PdGeSeS2 (space group C2/m), Se vacancy by r2SCAN+rVV10 with HSE06 band edges (remark: further charges may be stable) -> emission width at 300 K (hole capture at charge -1) 0.29 eV
Ba2P (space group Pnnm) by HSE12s -> shear modulus (Hill average) 10.18 GPa, Young's modulus (Hill average) 26.83 GPa, Poisson's ratio (Hill average) 0.318, longitudinal speed of sound in a polycrystal 3.227 km/s, transverse speed of sound in a polycrystal 1.667 km/s, elastic Debye temperature 154.9 K
C12H20N2O5 (space group P-1) by r2SCAN+rVV10 -> electron density of states mass 8.7 m_e, effective density of conduction states at 300 K 6.5e+20 per cm³, distance to the next conduction band 0.13 eV, hole mass 19 m_e, hole density of states mass 13 m_e, effective density of valence states at 300 K 1.2e+21 per cm³
RbSr2AtO6 (space group R-3) by DFT (r2SCAN) -> energy above hull 21 meV/atom, density 5.31 g/cm³, formation energy with spin-orbit coupling -1.652 eV/atom